DFT-PBEsol gives Ni5Pb in R32 (on the lattice of Pd5Pb) a lowest zone-center optical phonon frequency (negative if imaginary) of -51.55 1/cm. HSE06+D3 predicts that Au2Ga2Se3S in Pm has a lowest zone-center optical phonon frequency (negative if imaginary) of 41.71 1/cm. DFT-r2SCAN gives ZnCd3STe3 in R3m, no. 160 a lowest zone-center optical phonon frequency (negative if imaginary) of 25.00 1/cm. rVV10 gives 2H-VS2 in P63/mmc a lowest zone-center optical phonon frequency (negative if imaginary) of 28.91 1/cm. PET-OMat-S (machine-learned potential) predicts that PuRh3 in Pm-3m, no. 221 (under biaxial strain of +1.2% in the (111) plane) has a lowest zone-center optical phonon frequency (negative if imaginary) of 104.1 1/cm. CAM-B3LYP predicts that NaHSe in P21/m, no. 11 has a lowest zone-center optical phonon frequency (negative if imaginary) of 56.25 1/cm. DFT-PBEsol gives Sr3Y2O6 in I4/mmm, no. 139 (lattice parameters set to Sr3Sc2O6 values) a lowest zone-center optical phonon frequency (negative if imaginary) of -104.9 1/cm, a relative permittivity εr (electronic contribution, averaged over directions) of 4.110, a directionally averaged long-wavelength refractive index of 2.027 and a ne − no of 0.019. DFT-r2SCAN gives Pb2HfZrO6 in R3, no. 146 a lowest zone-center optical phonon frequency (negative if imaginary) of 86.50 1/cm, a relative permittivity εr (electronic contribution, averaged over directions) of 4.432 and a directionally averaged long-wavelength refractive index of 2.105. DFT-PBEsol predicts that Pb2HfTiO6 in R3, no. 146 has a lowest zone-center optical phonon frequency (negative if imaginary) of 85.18 1/cm, a relative permittivity εr (electronic contribution, averaged over directions) of 5.530, a directionally averaged long-wavelength refractive index of 2.352 and a ne − no of -0.143. DFT-r2SCAN predicts that YZrIr2Al in I-4m2 (+2.4% uniaxial strain along [001]) has a lowest zone-center optical phonon frequency (negative if imaginary) of 86.27 1/cm. MACE-MPA-0 (machine-learned potential) gives Mg2Hf2Ti in I4/mmm, no. 139 a lowest zone-center optical phonon frequency (negative if imaginary) of 69.23 1/cm. DFT-r2SCAN predicts that Nb3W2 in I4/mmm has a lowest zone-center optical phonon frequency (negative if imaginary) of 84.37 1/cm.